Simulation summary

DFT (r2SCAN) gives CaNi<sub>2</sub>Zn<sub>3</sub> [P6/mmm, No. 191] a mass per unit volume of 6.37 g/cm3, an energy above the convex hull of competing phases of 19 meV/atom, a cohesive energy per atom of 2.93 eV/atom and an electronic density of states at the Fermi level N(E<sub>F</sub>) of 0.46 per eV per atom.
DFT (r2SCAN) predicts that NiPtZn2 [P4/mmm] has a mass per unit volume of 12.40 g/cm3, a cohesive energy per atom of 3.74 eV/atom and an electronic density of states at the Fermi level N(E<sub>F</sub>) of 0.27 per eV per atom.
DFT (r2SCAN) gives ScPd [Pm-3m] a mass per unit volume of 7.03 g/cm3, an energy above the convex hull of competing phases of -66 meV/atom, a cohesive energy per atom of 4.97 eV/atom and an electronic density of states at the Fermi level N(E<sub>F</sub>) of 0.60 per eV per atom.
r2SCAN+rVV10 gives Ba<sub>3</sub>Au<sub>2</sub>O<sub>6</sub> [Pmmm, No. 47] a mass per unit volume of 7.61 g/cm3 and a cohesive energy per atom of 4.73 eV/atom.
DFT (r2SCAN) predicts that Fe2S3 [Imm2] has a mass per unit volume of 3.25 g/cm3 and a cohesive energy per atom of 4.11 eV/atom. Experiment gives Fe2S3 (phase not stated) a density of 4.3 g/cm³ (given as specific gravity).
DFT (PBE) gives Ta<sub>5</sub>Os<sub>2</sub>Cu [R-3m, No. 166] a mass per unit volume of 17.04 g/cm3, a cohesive energy per atom of 7.82 eV/atom and an electronic density of states at the Fermi level N(E<sub>F</sub>) of 0.33 per eV per atom.
r2SCAN+rVV10 gives Cs<sub>2</sub>HgO<sub>2</sub> [I4/mmm, No. 139] a mass per unit volume of 6.04 g/cm3, an energy above the convex hull of competing phases of -221 meV/atom and a cohesive energy per atom of 2.80 eV/atom.
DFT (r2SCAN) predicts that Cs2PoSeS [Imm2] has a mass per unit volume of 5.24 g/cm3, an energy above the convex hull of competing phases of 2 meV/atom and a cohesive energy per atom of 2.81 eV/atom.
r2SCAN+U predicts that CrUO<sub>6</sub> [I-4, No. 82] has a mass per unit volume of 4.16 g/cm3.
DFT (r2SCAN) predicts that tetragonal CsReO<sub>4</sub> [I4<sub>1</sub>/a, No. 88] has a mass per unit volume of 4.95 g/cm3 and a cohesive energy per atom of 5.32 eV/atom. Experimentally, CsReO4 (orthorhombic H0_4, Pnma) has a density of 4.99 g/cm³.
r2SCAN+rVV10 predicts that wurtzite CdTe has a mass per unit volume of 5.75 g/cm3, an energy above the convex hull of competing phases of -285 meV/atom and a cohesive energy per atom of 2.43 eV/atom. Experimentally, it has a density of 5.9 g/cm³ (wurtzite, 300 K). Experimentally, CdTe (F-43m) has a cohesive energy of 2.15 eV per atom.
DFT (r2SCAN) predicts that ScNbFeSi<sub>2</sub> [C2/m, No. 12] has a mass per unit volume of 5.51 g/cm3, an energy above the convex hull of competing phases of 87 meV/atom, a cohesive energy per atom of 5.52 eV/atom and an electronic density of states at the Fermi level N(E<sub>F</sub>) of 0.43 per eV per atom.